First-principles data

When the (021) surface of Pt3Cd (Cmmm) (ending in Pt3Cd over Pt3Cd) is calculated with DFT (r2SCAN), the surface energy σ is 1.35 J m-2.

We ran hybrid DFT (HSE06) on a (10-10)-oriented Ca3NiAl3Si2 surface (P-62m, No. 189) (11.8 Å film) (remark: doubtful: it includes the strain energy of another functional's geometry) and found that its surface energy σ is 1.12 J m-2.

When a (001)-oriented Y5Ir3 surface (P4/ncc, No. 130) (terminated by half a plane of Y, with 4 Y beneath) is calculated with DFT (r2SCAN), the surface energy σ is 1.49 J m-2.

When a (010)-oriented Gd2B3C2 surface (Cmmm, No. 65) (20.5 Å film) is calculated with hybrid DFT (HSE06) (remark: doubtful: it includes the strain energy of another functional's geometry), the surface energy σ is 3.21 J m-2.

We ran DFT (PBEsol) on a (10-10)-oriented TiRu3Al2 surface (P-3m1, No. 164) (11.1 Å film) and found that its surface energy σ is 2.85 J m-2.

When the (01-13) surface of AlGeP (P3m1) is calculated with DFT (r2SCAN) (remark: may be polar), the surface energy σ is 1.13 J m-2.

We ran r2SCAN+rVV10 on the (0001) surface of HgWSe2 (P63/mmc) and found that its surface energy σ is 0.24 J m-2.

When a (321)-oriented Cu4Zn3Sn surface (Im-3m, No. 229) is calculated with DFT (r2SCAN), the surface energy σ is 0.87 J m-2.

When a (010)-oriented MgCoAs surface (Pnma, No. 62) (9.8 Å film) is calculated with HISS (remark: doubtful: it includes the strain energy of another functional's geometry), the surface energy σ is 1.22 J m-2.

When a (10-12)-oriented Sc5Pb3 surface (P6_3/mcm, No. 193) is calculated with DFT (r2SCAN), the surface energy σ is 1.08 J m-2.

We ran HSEsol on a (100)-oriented Hf5CN4 surface (C2/m, No. 12) (9.2 Å film) (remark: doubtful: it includes the strain energy of another functional's geometry) and found that its surface energy σ is 2.83 J m-2.

We ran PET-OMAD-S (machine-learned potential) on a (111)-oriented Sc3Sn surface (Pm-3m, No. 221) (10.3 Å film) and found that its surface energy σ is 1.18 J m-2.

We ran DFT (r2SCAN) on the (010) surface of Sn2Ge (C2/m) and found that its surface energy σ is 0.79 J m-2.

We ran PET-OMat-S (machine-learned potential) on the (110) surface of TaW (Fd-3m) (6.8 Å film) and found that its surface energy σ is 2.75 J m-2.

When the (1-11) surface of Y4Si3H4Br4F10 (P-1) is calculated with DFT (r2SCAN), the surface energy σ is 0.42 J m-2.

We ran DFT (r2SCAN) on a (010)-oriented M-LiTa3O8 surface and found that its surface energy σ is 1.21 J m-2.